DFT results

## rhombohedral AlInAg₂Sc₄ (R-3m), (10-10) slab, 5.6 Å thick
DFT (r2SCAN) results
density of states within about 0.2 eV of the Fermi level: 0.839 states/eV per atom

## PtSbSe (Pmn21)
LAK results
density of states within about 0.2 eV of the Fermi level: 0.480 states/eV per atom

## cubic CuAuLa₂ (Fm-3m)
BEEF-vdW results
density of states within about 0.2 eV of the Fermi level: 0.999 states/eV per atom
mean Fermi velocity: 3.475 10⁵ m/s
shear modulus (Hill average): 18.35 GPa
Young's modulus (Hill average): 49.73 GPa
elastic constant C11: 77.93 GPa
elastic constant C12: 46.67 GPa

## rhombohedral InGeTe (R-3m), same cell size and shape as InSnTe
DFT (r2SCAN) results
density of states within about 0.2 eV of the Fermi level: 0.069 states/eV per atom

## trigonal NbZr₂C₂N (P-3m1)
DFT (PBEsol) results
density of states within about 0.2 eV of the Fermi level: 0.266 states/eV per atom
shear modulus (Hill average): 187.5 GPa
Young's modulus (Hill average): 457.1 GPa
elastic constant C11: 507.7 GPa
elastic constant C12: 128.9 GPa
elastic constant C13: 170.4 GPa

## orthorhombic GaSr₂Ge (Amm2), same cell size and shape as Ca₂GaGe
PBEsol+SOC results
density of states within about 0.2 eV of the Fermi level: 0.461 states/eV per atom
mean Fermi velocity: 2.776 10⁵ m/s

## cubic Cd₂Si (Fm-3m)
DFT-LDA results
density of states within about 0.2 eV of the Fermi level: 0.230 states/eV per atom
mean Fermi velocity: 9.636 10⁵ m/s
shear modulus (Hill average): 17.26 GPa
Young's modulus (Hill average): 47.82 GPa
elastic constant C11: 89.70 GPa
elastic constant C12: 59.25 GPa

## orthorhombic Al₄Cu₃Ru (Cmmm)
DFT-LDA results
density of states within about 0.2 eV of the Fermi level: 0.336 states/eV per atom